DFT results

DFT (PBEsol) predicts that WRu₃ [#139] has a unit cell volume (Z = 4) of 222.7 Å³. HSE06 hybrid DFT gives Y2AlBN4 [I-4] a unit cell volume (16 atoms) of 177.4 Å³ and a volume per atom of 11.09 Å³. rev-vdW-DF2 gives β-indium monoselenide [#194] a unit cell volume of 237.0 Å³ and a number of atoms in the cell of 8. BEEF-vdW gives Ta₂Nb₂Pt [#8] a unit cell volume of 177.0 Å³ and a number of formula units Z of 2. r2SCAN meta-GGA gives Na₂HgZnF₈ [#2] a unit cell volume of 166.7 Å³, a number of formula units Z of 1 and a volume per atom of 13.89 Å³. r2SCAN meta-GGA predicts that Cd2P2O7 [P41212] has a unit cell volume of 515.2 Å³ and a number of atoms in the cell of 44. DFT (PBEsol) predicts that Mg₂FeBr₆ [#225] (remark: doubtful) has a unit cell volume (Z = 4) of 866.4 Å³ and a volume per atom of 24.07 Å³. DFT-LDA predicts that C₂INO [#2] has a unit cell volume of 188.3 Å³ and a number of atoms in the cell of 10. r2SCAN meta-GGA gives filled skutterudite SrFe₄Sb₁₂ a unit cell volume (Z = 2) of 785.7 Å³. r2SCAN+rVV10 gives antifluorite lithium sulfide a unit cell volume (Z = 4) of 182.5 Å³. r2SCAN+rVV10 gives LaAgCdP2 [P3m1] a unit cell volume (5 atoms) of 111.1 Å³. r2SCAN meta-GGA predicts that B1 barium selenide has a unit cell volume of 293.7 Å³ and a number of atoms in the cell of 8. DFT (PBE) gives Sr2ZrTiO6 [I4/m] a unit cell volume of 263.2 Å³ and a number of atoms in the cell of 20. DFT (PBEsol) gives YAuZn [Pnma] a unit cell volume of 236.6 Å³, a number of atoms in the cell of 12 and a volume per atom of 19.72 Å³. r2SCAN+D3(BJ)-ATM gives KMgSbCl₆ [#149] a unit cell volume of 259.7 Å³, a number of formula units Z of 1 and a volume per atom of 28.86 Å³. r2SCAN meta-GGA gives C15 LaRh2 [Fd-3m] a unit cell volume of 447.6 Å³, a number of formula units Z of 8 and a volume per atom of 18.65 Å³. DFT (PBEsol) gives VPt₂Ni₂ [#12] a unit cell volume of 127.0 Å³ and a number of atoms in the cell of 10. r2SCAN+U gives MnVO₄ [#63] a unit cell volume (Z = 4) of 287.8 Å³. r2SCAN meta-GGA gives WNi4 [I4/m] a unit cell volume (Z = 2) of 113.6 Å³ and a volume per atom of 11.36 Å³. r2SCAN meta-GGA predicts that Y4PtAl [F-43m] has a unit cell volume of 2527 Å³ and a number of formula units Z of 16. r2SCAN meta-GGA gives BaSrSn [#216] a unit cell volume of 558.2 Å³ and a number of atoms in the cell of 12. r2SCAN+rVV10 predicts that MgBe₂Te₃ [#9] has a unit cell volume of 616.6 Å³, a number of atoms in the cell of 24 and a volume per atom of 25.69 Å³. r2SCAN+rVV10 gives Ba₄O₃ [#166] a unit cell volume (hexagonal axes) of 541.0 Å³, a number of formula units Z of 3 and a volume per atom of 25.76 Å³. r2SCAN+rVV10 gives Ba₆P₂NSe [#14] a unit cell volume of 682.0 Å³ and a number of formula units Z of 2. DFT (PBEsol) gives SnSi₅N₈ [#216] a unit cell volume of 508.3 Å³ and a number of formula units Z of 4. DFT-LDA predicts that SnZrI4Cl2 [P-1] has a unit cell volume of 256.7 Å³ and a number of atoms in the cell of 8. r2SCAN+U predicts that Rb6ZnCoO5 [Cm] has a unit cell volume (Z = 2) of 579.5 Å³ and a volume per atom of 22.29 Å³. r2SCAN meta-GGA gives La₁₀Sn₃Te₃ [#189] a unit cell volume (16 atoms) of 534.4 Å³. PET-OMat-S (machine-learned potential) gives K2Te [Fm-3m] a unit cell volume (12 atoms) of 558.5 Å³ and a volume per atom of 46.54 Å³. DFT-LDA gives KVSe₂ [#194] a unit cell volume (8 atoms) of 159.3 Å³ and a volume per atom of 19.92 Å³. rSCAN predicts that LuY₃Ag₂ [#123] has a unit cell volume of 158.0 Å³ and a number of atoms in the cell of 6. DFT (PBE) predicts that GeSe2 [I-42d] has a unit cell volume (Z = 4) of 355.5 Å³.